Compound  Space group  Functional  Result
Tl₂Pb₃Cl₁₂  P3̄, trigonal  r2SCAN+rVV10  unit-cell volume (Z = 1) 483.1 Å³
AgTaSe3  Cmcm  PET-OMat-S (machine-learned potential)  unit-cell volume 434.4 Å³; number of formula units Z 4
WMoSi  P3m1, trigonal  PET-OMat-S (machine-learned potential)  unit-cell volume (Z = 1) 45.64 Å³
Pd₂O(SO₄)  P222, orthorhombic  r2SCAN+rVV10  unit-cell volume (Z = 4) 390.7 Å³